DFT results

r2SCAN meta-GGA predicts that TiTaMnFe (P4mm, #99) has an ε2 at 0.5 eV excluding the intraband (Drude) term of 37, an ε2 at 0.75 eV excluding the intraband (Drude) term of 22, an ε2 at 1 eV excluding the intraband (Drude) term of 20, an ε2 at 1.25 eV excluding the intraband (Drude) term of 22, an ε2 at 1.5 eV excluding the intraband (Drude) term of 27 and an ε2 at 2 eV excluding the intraband (Drude) term of 32. r2SCAN meta-GGA predicts that LaCu4Zn8 (I4/mmm, #139) has a formation enthalpy of -0.20 eV/atom. r2SCAN shifted to the HSE06 gap predicts that BiCu3Se3 (R-3) has a real part of the refractive index at 589 nm with the electric field perpendicular to c of 4.77 and an index of refraction along c at a wavelength of 589 nm of 5.24. r2SCAN+rVV10 shifted to the HSE06 gap predicts that calcium zirconium selenide (Pnma, #62) has a computed offset of the absorption onset above the band gap of 0.59 eV, an E_onset (direct absorption, α = 10/μm) of 2.37 eV, an absorption coefficient at 589 nm from direct transitions of 8.4 per μm and an ideal PCE at 0.5 μm absorber thickness (direct transitions only) of 17.6 %. r2SCAN+rVV10 with HSE06 band edges predicts that NaCl (110) [Fm-3m] with a LaAsTe (001) [Pnma] overlayer has a VBO (LaAsTe − NaCl) of 4.20 eV and a CBO (LaAsTe − NaCl) of -2.03 eV. HSE06 hybrid DFT gives Sr11Re4O24 (I4_1/a, #88) a computed band gap Eg of 1.09 eV. r2SCAN meta-GGA predicts that V2Ru3In (P4/mmm) has a net magnetization of 0.12 μB/atom. HSE12s predicts that a (001)-oriented Pt5PdCu6 surface (P2/m, #10) (t_film = 13.0 Å) (remark: doubtful: it includes the strain energy of another functional's geometry) has a surface energy of 1.39 J m-2. r2SCAN+rVV10 predicts that Cs2ZnCl4 (Pnma) has a second-order elastic constant C44 of 6.2 GPa, a second-order elastic constant C55 of 7.2 GPa and a second-order elastic constant C66 of 7.9 GPa. PET-MAD-S 1.6 (machine-learned potential) gives Pb2MgSSe2 (Imm2, #44) a min. optical phonon freq. at Γ (imag. as negative) of 26.78 cm⁻¹. r2SCAN meta-GGA predicts that Li6Os8Rh7 (P-3m1, #164) has a K0 of 172 GPa. r2SCAN+rVV10 gives LiAgOsBr6 (P-31c, #163) an E above hull of 22 meV atom⁻¹, an energy of cohesion of 3.06 eV/atom, a mass per unit volume of 5.73 g cm⁻³ and a ΔHf (incl. SOC) of -0.589 eV/atom.